First-principles data

Crystal & Symmetry & Case & Method & γ$_{surf}$ [J/m2] \\
\hline
AgSn$_3$P$_4$ & Pm$\bar{3}$m & (100) face & GGA-PBEsol & 0.51 \\
PrScGe & I4/mmm & (001) face & r²SCAN & 0.72 \\
VNbSe$_4$ & Cmmm & (100) face, 8.7 Å thick layer & GGA-PBEsol & 0.37 \\
A15 Mo$_3$Al & Pm$\bar{3}$n & (211) face & r²SCAN & 3.08 \\